First-principles data

[PET-MAD, harmonic, at constant volume, on a structure that the potential relaxed and DFT didn't] ScYF6 (P21/m, no. 11): harmonic vibrational heat capacity at T = 298 K using a machine-learning force field (MLFF) = 168.0 J/(mol K)